Simulation summary

monoclinic Sc5InN6 (scandium indium nitride) in P2/m by DFT (PBEsol) => unit-cell volume 137.1 Å³, number of formula units Z 1, volume per atom 11.43 Å³
tetragonal RhPdPb4 intermetallic in I422 by r²SCAN+rVV10 => unit-cell volume 268.9 Å³, number of formula units Z 2
TiC in P63mc by PET-OMat-S (machine-learned potential) => unit-cell volume 96.28 Å³, number of formula units Z 4
orthorhombic KRhPu2S4 (potassium rhodium plutonium sulfide) in Cmcm by r2SCAN meta-GGA => unit-cell volume (32 atoms) 751.4 Å³, volume per atom 23.48 Å³
tetragonal CaCu2P2 (calcium copper phosphide) in P4/nmm by r2SCAN meta-GGA => unit-cell volume 157.4 Å³, number of atoms in the cell 10
β-Si2Th by revPBE => unit-cell volume (3 atoms) 62.13 Å³
monoclinic BCuMg30Se32 in C2 by HSEsol => unit-cell volume (128 atoms) 3229 Å³
tetragonal Ba3Mg2 intermetallic in P4/mmm by r²SCAN+rVV10 => unit-cell volume (Z = 2) 459.7 Å³, volume per atom 45.97 Å³
monoclinic Na3LiTi2O6 (sodium lithium titanium oxide) in C2/m by r2SCAN meta-GGA => unit-cell volume 247.9 Å³, number of formula units Z 2
tetragonal CuHg2AlSe4 (copper mercury aluminum selenide) in I-42m by DFT-LDA => unit-cell volume 386.0 Å³, number of atoms in the cell 16, volume per atom 24.13 Å³
rhombohedral La2PtAl3 intermetallic in R-3m by HSE06 hybrid DFT => unit-cell volume (hexagonal axes, 18 atoms) 381.4 Å³
LaYCoAlO6 in Pc by r²SCAN+U => unit-cell volume 212.4 Å³, number of atoms in the cell 20, volume per atom 10.62 Å³
ZrV3O9 in Cc by r²SCAN+U => unit-cell volume 884.0 Å³, number of atoms in the cell 52
tetragonal Cs2TiWN4 (cesium titanium tungsten nitride) in I-4 by MACE-MPA-0 (machine-learned potential) => unit-cell volume (16 atoms) 325.2 Å³
orthorhombic Ti3Ru intermetallic in Immm by HSE06 hybrid DFT => unit-cell volume 124.8 Å³, number of formula units Z 2
Ag2In2SeS3 in C2 by r2SCAN meta-GGA => unit-cell volume 406.6 Å³, number of atoms in the cell 16, volume per atom 25.41 Å³
monoclinic Na2OP2Pt2S7 in Cm by WC => unit-cell volume 605.7 Å³, number of formula units Z 2
Pd3S in Cmcm by PET-MAD-S 1.6 (machine-learned potential) => unit-cell volume (Z = 4) 253.2 Å³
rhombohedral CsLaS2 (cesium lanthanum sulfide) in R-3m by r2SCAN meta-GGA => unit-cell volume (hexagonal axes) 394.5 Å³, number of atoms in the cell 12
hexagonal YMnO3 (yttrium manganese oxide) in P6_3cm by DFT (PBE) => unit-cell volume (30 atoms) 376.5 Å³
monoclinic Pb3S3Se2Sn3Te in Cm by DFT (PBE) => unit-cell volume 681.1 Å³, number of formula units Z 2
monoclinic HgI2Pb2S2 in C2/m by HSE06 hybrid DFT => unit-cell volume (14 atoms) 478.0 Å³
trigonal PtS2Se2Sn in P3m1 by DFT-LDA (remark: doubtful: it relaxed to a cell whose proportions differ from the given one's by over 8%) => unit-cell volume 123.3 Å³, number of formula units Z 1
Cs3SbS4 in Pnma by r²SCAN+rVV10 => unit-cell volume 1145 Å³, number of formula units Z 4
triclinic BaIrO4 (barium iridium oxide) in P-1 by r2SCAN meta-GGA => unit-cell volume (12 atoms) 197.4 Å³
FrRb2Br3 in P-3m1 by r2SCAN meta-GGA => unit-cell volume 268.9 Å³, number of atoms in the cell 6
orthorhombic Pt3C (platinum carbide) in Pnma by r2SCAN meta-GGA => unit-cell volume (16 atoms) 223.4 Å³
chalcopyrite As2CdGe by HISS => unit-cell volume (16 atoms) 397.0 Å³
monoclinic Hf2Zr2N3 (hafnium zirconium nitride) in C2/m by DFT (PBEsol) => unit-cell volume (14 atoms) 185.8 Å³
tetragonal Mg2Pt5As2 (magnesium platinum arsenide) in P4/mmm by DFT-LDA => unit-cell volume 146.6 Å³, number of formula units Z 1, volume per atom 16.29 Å³
orthorhombic FeSn2 intermetallic in Fmmm by SevenNet-0 (machine-learned potential) => unit-cell volume (24 atoms) 446.8 Å³
tetragonal PdPtAuZn intermetallic in I4/mmm by PET-OMAD-S (machine-learned potential) => unit-cell volume 236.7 Å³, number of atoms in the cell 16